InTe-I; PET-OMat-S (machine-learned potential); unit cell volume: 540.6 Å³; number of atoms in the cell: 16; volume per atom: 33.79 Å³